PET-MAD-S 1.6 (machine-learned potential) gives PbSn2S2Se (Cmc21) a conventional cell volume of 668.2 Å³ and a number of formula units Z of 4. r2SCAN+rVV10 gives rhombohedral Bi4SnLa8Te3 (R-3m) a volume of the conventional unit cell (hexagonal axes, Z = 3) of 1696 Å³. DFT (r2SCAN) gives trigonal KGeIO6 (P312) a cell volume V of 132.4 Å³ and a number of formula units Z of 1. DFT (r2SCAN) gives Ni2PdP (Cmcm) a volume of the conventional unit cell of 189.3 Å³, a number of formula units Z of 4 and a volume per atom of 11.83 Å³. DFT (r2SCAN) gives monoclinic ZnBa3O4 (P2_1/m) a conventional cell volume of 299.7 Å³ and a number of formula units Z of 2. GFN1-xTB (tight binding) gives orthorhombic InB7P8 (Pmm2) a unit cell volume (Z = 1) of 272.3 Å³ and a volume per atom of 17.02 Å³. DFT (PBE) predicts that Tm2Co7B3 (P6/mmm) has a cell volume (24 atoms) of 273.8 Å³. r2SCAN+rVV10 predicts that monoclinic Cs2Te2S (P2_1) has a volume of the conventional unit cell (10 atoms) of 403.9 Å³. PET-OMAD-S+D3(BJ) (machine-learned potential) predicts that In3GaAl3N7 (R3m) has a cell volume (hexagonal axes, 42 atoms) of 523.5 Å³. DFT (r2SCAN) predicts that tetragonal Pd9VSc2 (P4/mmm) has a volume of the conventional unit cell of 183.4 Å³ and a number of atoms in the cell of 12. TPSS predicts that orthorhombic InGaSbAs (Pmm2) has a conventional cell volume of 117.2 Å³ and a number of formula units Z of 1. DFT (PBEsol) gives tetragonal Sn2AcKSe4 (I4/mmm) a unit cell volume of 466.5 Å³ and a number of atoms in the cell of 16.